First-principles data

Crystal  Space group  Method  Remark  Result
ZrCl  R-3m  r2SCAN+rVV10  -  net moment 0.00 μB per formula unit
InNbO3  Fd-3m  r²SCAN  -  magnetic moment per formula unit 0.00 μB
trigonal Mo4CrTaN6  #156  PBE  doubtful; another spin order may be lower  total spin moment per formula unit 1.28 μB
trigonal CrLiRb2Br6  #164  r2SCAN+rVV10  other calculations of this phase find no net moment  total spin moment per formula unit 3.0 μB
cubic Tc2VGe  #225  r2SCAN+rVV10  -  magnetic moment per formula unit 0.00 μB
TmTe3  Cmcm  rev-vdW-DF2  4f moments left out  net magnetic moment per formula unit 0.00 μB
monoclinic Sn2MgBaO6  #12  r²SCAN  -  magnetic moment 0.00 μB per formula unit
monoclinic Y2NaTeBr5  #6  rev-vdW-DF2  -  magnetic moment 0.00 μB per formula unit